DFT results

AlBBaO4 (Cccm)
functional: DFT (r2SCAN)
volume of the unit cell: 883.7 Å³
number of atoms in the cell: 56
volume per atom: 15.78 Å³

CsNaP2Zn2 (P4mm)
functional: r2SCAN+D3(BJ)
volume of the unit cell: 141.9 Å³
number of formula units Z: 1

Cs2K2O4Os (C2/m)
functional: DFT (PBEsol)
volume of the unit cell (18 atoms): 387.6 Å³

BrI3Na4 (Cmcm)
functional: DFT (PBE)
volume of the unit cell: 1105 Å³
number of formula units Z: 4